Computed values

GeVFeO4 [P212121] by r²SCAN → magnetic moment 0.00 μB per formula unit
Ca3Al2As4 [C2/c] by r²SCAN+rVV10 → total magnetic moment 0.00 μB per formula unit
NiSiO3 [R-3] by HSEsol (remark: other calculations of this phase find no net moment) → total magnetic moment 2.0 μB per formula unit
Mn6Cu3Ga [P4/nmm] by r²SCAN → total spin moment 0.00 μB per formula unit
NaTiSe2 [R-3m] by r²SCAN (remark: other calculations of this phase find no net moment) → M_tot 1.00 μB per formula unit
BaCd4Al12Se9S12 [Pmn21] by r²SCAN+rVV10 → magnetic moment per formula unit 0.00 μB
RuRhSb2 [Pmc21] by r²SCAN → M_tot per f.u. 0.00 μB
RbSnP2S7 [C2] by r²SCAN+rVV10 → net moment per formula unit 0.00 μB